Calculated properties

Q: What does DFT (PBEsol) give for RhAl (P213)?
A: The unit cell volume is 109.1 Å³ and the number of formula units Z is 4.

Task: estimate the MACE-MPA-0 (machine-learned potential) result for Ga$_{6}$InN$_{4}$Sb$_{3}$ (Cm, monoclinic).
Answer: unit cell volume 527.7 Å³ and number of formula units Z 2